Hf₂Ta₄N₃(210) surface (P4₂/mnm, #136) by DFT (r2SCAN) => E_surf 2.39 J/m²
Ca₂SiSe₄ (Pnma, #62), P atom occupying a Si lattice site (P_{Si}) by r2SCAN+rVV10 with HSE06 band edges => zero-phonon line energy E_ZPL for capture of a hole by the defect with charge 0 1.96 eV, lattice relaxation energy for hole capture by the 0 charge state 0.59 eV, mean phonon energy ħω for hole capture at q = 0 24 meV, HR factor S, lower limit (h⁺ capture, charge state 0) 24.4, classical barrier height Eb for nonradiative h⁺ capture at q = 0 0.80 eV, luminescence peak if a centre of charge 0 captures a hole radiatively 1.37 eV